Calculated properties

Formula, Symmetry, Method, Remark, Result
ZrTiTa2Si2, No. 99, r2SCAN+SOC, -, unit cell volume 104.2 Å³; number of formula units Z 1; volume per atom 17.36 Å³
MgGa2Te4, No. 82, r2SCAN, -, volume of the conventional unit cell (14 atoms) 457.7 Å³; volume per atom 32.69 Å³
TaNi2AlGe2, No. 107, PBEsol, -, unit cell volume (Z = 4) 322.6 Å³
Ca3VN3, Cmcm, PBEsol, -, volume of the unit cell 435.3 Å³; number of formula units Z 4
MgZnSi2O6, No. 8, rigid-ion Morse (force field), doubtful: it relaxed to a cell whose proportions differ from the given one's by over 8%, conventional cell volume (20 atoms) 216.3 Å³
RbYbO2, No. 166, r2SCAN, -, volume of the conventional unit cell (hexagonal axes) 194.5 Å³; number of formula units Z 3
Cd2Sn2SSe3, No. 156, SevenNet-0 (machine-learned potential), -, unit cell volume (8 atoms) 258.5 Å³
Ba2Sr3O5, No. 139, r2SCAN+rVV10, -, unit cell volume 373.4 Å³; number of atoms in the cell 20
Bi2SSe2, No. 62, PBEsol, -, unit-cell volume 522.9 Å³; number of atoms in the cell 20
Co2V4O13, C2/m, r2SCAN+U, -, unit cell volume (Z = 2) 418.0 Å³
H2ZnO2, P-3m1, PBE+D3(BJ), -, volume of the unit cell (Z = 1) 40.79 Å³; volume per atom 8.158 Å³
PdAl2, No. 225, PET-OMAD-S (machine-learned potential), -, unit cell volume (12 atoms) 204.3 Å³
Pd2Ag11Zn7, No. 123, PBEsol, -, unit cell volume 307.6 Å³; number of atoms in the cell 20
Bi7V8ReO32, No. 1, r2SCAN, -, unit cell volume (48 atoms) 641.8 Å³; volume per atom 13.37 Å³
InGa2AlAs4, R3m, PBE, -, unit cell volume (hexagonal axes) 602.6 Å³; number of formula units Z 3
Nb3Te2, No. 139, r2SCAN, -, unit-cell volume (Z = 2) 233.2 Å³; volume per atom 23.32 Å³
SrAu2ZnGa, No. 119, PBEsol, -, unit cell volume (Z = 2) 210.5 Å³
Li2Sr5Cl12, No. 12, r2SCAN+rVV10, -, unit cell volume 1023 Å³; number of atoms in the cell 38
HfTaW2O8, No. 2, PBEsol, -, conventional cell volume (12 atoms) 138.9 Å³; volume per atom 11.57 Å³
TaMoTe4, No. 31, optB86b-vdW, -, unit cell volume (12 atoms) 309.7 Å³; volume per atom 25.81 Å³
RbCuSe, P63/mmc, OFR2, -, unit cell volume (6 atoms) 152.4 Å³; volume per atom 25.40 Å³
rocksalt CrN, No. 225, rMS-RPBEl, not the ground state; doubtful, unit cell volume (8 atoms) 74.17 Å³
Pb2YPaS6, No. 146, r2SCAN+rVV10, -, cell volume V (hexagonal axes) 805.2 Å³; number of atoms in the cell 30; volume per atom 26.84 Å³
Sc3Zn2Sn, No. 65, r2SCAN, -, conventional cell volume 237.8 Å³; number of atoms in the cell 12; volume per atom 19.82 Å³